Simulation summary

Within r2SCAN, Ba$_{4}$O$_{3}$Te [#47] is found to have a volume of the conventional unit cell of 213.9 Å³ and a number of atoms in the cell of 8.

Within r2SCAN+U, Ca2NiNb2O8 [C2/c] is found to have a unit-cell volume (Z = 4) of 626.6 Å³.